Crystal & Space group & Method & Remark & Result \\
\hline
Ti3GeO8 & C222 & r2SCAN meta-GGA & signs depend on the cell's orientation & optical-phonon contribution to the Pockels tensor element r63 -5.62 pm/V; optical-phonon contribution to the Pockels tensor element r41 -4.34 pm/V; optical-phonon contribution to the Pockels tensor element r52 -2.58 pm/V \\
Ca3AuN & Pm-3m & r2SCAN meta-GGA & - & ε1 at 633 nm 0.11; imaginary relative permittivity (2nk) at 633 nm 2.5 \\
Y8GeSe3S3 & R-3m & r2SCAN meta-GGA & - & elastic stiffness constant C11 141 GPa; elastic stiffness constant C12 42.6 GPa; elastic stiffness constant C13 53.1 GPa; elastic stiffness constant C33 123 GPa; elastic stiffness constant C44 57.5 GPa; elastic stiffness constant C14 -15.9 GPa \\
Bi2FePdO6 & P2_1/c & r2SCAN+U shifted to the HSE06 gap & - & theoretical E_onset − Eg 0.20 eV; energy at which direct absorption first reaches 10 per micrometre 2.38 eV; α at 589 nm (direct transitions only) 5.6 per μm; ideal PCE at 0.5 μm absorber thickness (direct transitions only) 23.1 % \\
silver bichromate (Ag2Cr2O7) & P-1 & r2SCAN meta-GGA & - & conduction-band effective mass 4.50 m_e \\
MgTiPt2Sb2 & I-42d & r2SCAN meta-GGA & - & elastic stiffness constant C11 185 GPa; elastic stiffness constant C12 98.6 GPa; elastic stiffness constant C13 96.2 GPa; elastic stiffness constant C33 190 GPa; elastic stiffness constant C44 67.1 GPa; elastic stiffness constant C66 61.9 GPa \\
ScZrTa3Os5 & R3m & r2SCAN meta-GGA & - & bulk modulus B0 264 GPa \\
Ti3SeBr7 & P3 & HSE06 hybrid DFT & - & theoretical direct gap Eg^dir 2.37 eV \\